Task: estimate the r2SCAN+rVV10 result for Cmcm Fe3Al2Si4(001) on P-3m1 HfS2(0001).
Answer: shortest distance across 2.27 Å and interface dipole -1.19 eV

Q: What does DFT (r2SCAN) give for monoclinic LaCuMgS₃ in #11?
A: The vibrational free energy (50 K) is 34 meV/atom, the vibrational free energy (100 K) is 31 meV/atom, the vibrational free energy (200 K) is 14 meV/atom, the vibrational free energy (298 K) is -13 meV/atom, the vibrational free energy (600 K) is -139 meV/atom and the vibrational free energy (1000 K) is -365 meV/atom.

Task: estimate the r2SCAN+rVV10 with HSE06 band edges result for Al on Be's site in Be(H2PO2)2 in P41212.
Answer: zero phonon line (hole capture at charge 0) 5.63 eV, relaxation energy (hole capture at charge 0) 2.23 eV, mean phonon energy (hole capture at charge 0) 113 meV, classical barrier to nonradiative capture (hole capture at charge 0) 1.30 eV, emission peak if radiative (hole capture at charge 0) 3.41 eV and emission width at 300 K (hole capture at charge 0) 1.20 eV

Task: estimate the DFT (r2SCAN) result for double perovskite Sr₂ScTaO₆ in #14 (at T = 300 K).
Answer: lattice thermal conductivity within one 100 nm grain (a) 2.6 W/(m K), lattice thermal conductivity within one 100 nm grain (b) 2.7 W/(m K) and lattice thermal conductivity within one 100 nm grain (c) 2.6 W/(m K)

Q: What does DFT (r2SCAN) give for orthorhombic SrLaScO₄ in #36?
A: The quadrupole coupling size (La) is 72.8 MHz, the highest NQR line (La) is 15.4 MHz, the field gradient Vzz (Sc) is 3.80 ×10²¹ V/m², the field gradient's asymmetry (Sc) is 0.48, the quadrupole coupling size (Sc) is 20.2 MHz and the highest NQR line (Sc) is 4.23 MHz.

Task: estimate the r2SCAN + SOC result for orthorhombic CuCoPtS₄ in #74 (remark: The undoped crystal's own electrons and holes change the coefficient by 10 μV/K or more up to 10¹⁹ per cm³ at 600 K and up to 10²⁰ at 900 K, and the second set's often at heavier doping and lower temperature too. Those values, of which some even have their sign reversed, hang on the gap, and on giving electrons and holes the same relaxation time. r2SCAN usually makes a gap too narrow. HSE06 gives these bands a gap of 1.16 eV).
Answer: undoped conductivity over relaxation time (a, 600 K) 0.025 ×10¹⁸ per Ω m s, undoped conductivity over relaxation time (a, 900 K) 0.42 ×10¹⁸ per Ω m s, undoped conductivity over relaxation time (b, 600 K) 0.026 ×10¹⁸ per Ω m s, undoped conductivity over relaxation time (b, 900 K) 0.44 ×10¹⁸ per Ω m s, undoped conductivity over relaxation time (c, 600 K) 0.022 ×10¹⁸ per Ω m s and undoped conductivity over relaxation time (c, 900 K) 0.40 ×10¹⁸ per Ω m s

Q: What does DFT (r2SCAN) give for antiferroelectric lead magnesium tungstate?
A: The formation energy is -2.10 eV/atom.

Q: What does r2SCAN+rVV10 give for cubic ordered Ta₀.₇₅Nb₀.₂₅ in #225?
A: The density is 14.75 g/cm³, the energy above competing phases is 9 meV/atom, the cohesive energy is 7.95 eV/atom and the states at Fermi level is 1.26 per eV per atom.

Task: estimate the r2SCAN+rVV10 with HSE06 band edges result for V_S in monoclinic Ba₆Te₃SeS₂ in #12 (remark: further charges may be stable).
Answer: zero phonon line (electron capture at charge +2) 1.30 eV, relaxation energy (electron capture at charge +2) 0.39 eV, mean phonon energy (electron capture at charge +2) 13 meV, lower bound on the Huang Rhys factor (electron capture at charge +2) 30.5, classical barrier to nonradiative capture (electron capture at charge +2) 0.52 eV and emission peak if radiative (electron capture at charge +2) 0.90 eV

Task: estimate the r2SCAN + SOC result for orthorhombic Mg₆Sn₂Ge in #71.
Answer: valence split off energy 0.39 eV, valence spin splitting 0.00 meV, valence spin splitting coefficient α 0.00 eV Å, conduction spin splitting 0.00 meV and conduction spin splitting coefficient α 0.00 eV Å

Task: estimate the r2SCAN+SOC result for AuAgSb in F-43m.
Answer: volume 22.6 Å³/atom

Q: What does r2SCAN shifted to the HSE06 gap give for tetragonal K₄Ru₂OF₁₀ in #139?
A: The computed onset above band gap is 0.52 eV, the onset of direct absorption at 10 per μm is 2.50 eV and the direct absorption at 589 nm is 0.29 per μm.

Task: estimate the r2SCAN+rVV10 result for cubic Fr₂LiAmBr₆ in #225.
Answer: net magnetic moment 0.60 μB/atom

Q: What does DFT (r2SCAN) give for tetragonal LiGe(103) surface in #141 (terminated by Li₂Ge over Ge and LiGe)?
A: The surface energy is 0.68 J/m2.

Task: estimate the hybrid DFT (HSE06) result for Cs3Rb2NpS6 in C2/m.
Answer: computed least direct gap 1.88 eV, computed band gap with spin-orbit coupling 1.51 eV and computed least direct gap with spin-orbit coupling 1.53 eV

Q: What does PET-MAD-S 1.6 (machine-learned potential) give for Ge7C in Amm2 (-0.8% biaxial strain in the (001) plane)?
A: The lowest optical phonon at the zone centre (negative if imaginary) is 62.98 cm⁻¹.

Q: What does r2SCAN+rVV10 give for 4H-cadmium bromide?
A: The bulk over shear modulus is 2.06, the longitudinal sound speed is 2.59 km/s, the transverse sound speed is 1.41 km/s, the mean sound speed is 1.57 km/s, the Debye temperature is 153 K and the minimum lattice thermal conductivity is 0.32 W/(m K).

Task: estimate the r2SCAN+rVV10 shifted to the HSE06 gap result for rhombohedral KInAl₂Cl₈ in #148.
Answer: onset of direct absorption at 1 per μm 5.21 eV, computed onset above band gap 0.04 eV, onset of direct absorption at 10 per μm 5.54 eV, direct absorption at 589 nm 0.00 per μm and efficiency of an ideal solar cell 0.5 μm thick by direct absorption 0.0 %

Q: What does DFT (r2SCAN) give for tetragonal Sr₅Mg₃ in #123?
A: The energy above hull is 31 meV/atom, the cohesive energy is 1.79 eV/atom and the density is 2.54 g/cm³.

Task: estimate the r2SCAN+rVV10 result for Fm-3m Cu(111) on Fm-3m BaF2(110), fit 3 (remark: this method failed a lab check: work of separation).
Answer: work of separation 0.388 J/m²

Task: estimate the DFT (r2SCAN) result for orthorhombic La₂SnO₂S₃ in #62.
Answer: rms displacement at 298 K (O, a) 0.082 Å, rms displacement at 298 K (O, b) 0.094 Å, rms displacement at 298 K (O, c) 0.081 Å, rms displacement at 298 K (S, a) 0.104 Å, rms displacement at 298 K (S, b) 0.140 Å and rms displacement at 298 K (S, c) 0.107 Å

Task: estimate the DFT (r2SCAN) result for tetragonal Y₂Sc₂Ge₂N in #139 (remark: metallic, and in good metals electrons carry most of the heat).
Answer: electronic thermal conductivity by Wiedemann Franz at 300 K 6.6 W/(m K), bulk over shear modulus 1.50, longitudinal sound speed 6.09 km/s, transverse sound speed 3.61 km/s, mean sound speed 4.00 km/s, Debye temperature 439 K and minimum lattice thermal conductivity 1.0 W/(m K)

Q: What does DFT (r2SCAN) give for tetragonal Co₄Ga₃Ge in #123?
A: The density is 9.16 g/cm³.

Q: What does r2SCAN+rVV10 give for Rb2PaI5F in I4mm?
A: The mean electron effective mass is 7.60 m_e.

Q: What does DFT-PBEsol give for neutral V_Sr (8-fold site) in monoclinic Sr₃Cr₂O₈ in #5 (26-atom supercell, elemental reference states)?
A: The formation energy is 5.05 eV.

Q: What does r2SCAN+U give for orthorhombic K₅FeO₄ in #61?
A: The hole mass (along a) is 20 m_e.

Q: What does DFT (r2SCAN) give for Zr4Ag5 in I4/mmm?
A: The absorption of a small sphere in water (400 to 700 nm) is 16 μm²/μm³ and the absorption of a small sphere in water (700 to 1350 nm) is 4.8 μm²/μm³.

Task: estimate the r2SCAN+rVV10 with HSE06 band edges result for cubic GaAs(100) covered by tetragonal CdSnP₂(100), fit 2 (remark: not checked against measurements).
Answer: valence offset (film less substrate) -0.38 eV and conduction offset (film less substrate) -0.49 eV

Task: estimate the DFT (r2SCAN) result for Hf2Ga in I4/mmm (on the lattice of Ti2Ga).
Answer: resistivity times mean free path, ρλ (in the basal plane) 9.279 10⁻¹⁶ Ω m² and resistivity times mean free path, ρλ (along c) 32.85 10⁻¹⁶ Ω m²

Task: estimate the DFT (r2SCAN) result for TiCoAs in Pnma.
Answer: bulk modulus 194 GPa

Q: What does r2SCAN + SOC give for KGaH2 in Cmcm?
A: The undoped Seebeck coefficient with scattering by density of states (900 K) is -736 μV/K.

Task: estimate the r2SCAN+rVV10 with HSE06 band edges result for Cdᵢ in cubic ordered Hg₀.₂₅Cd₀.₇₅Te in #215.
Answer: transition level above valence band (+2/+1) 1.09 eV, transition level below conduction band (+2/+1) 0.03 eV and transition level below conduction band (+1/0) 0.01 eV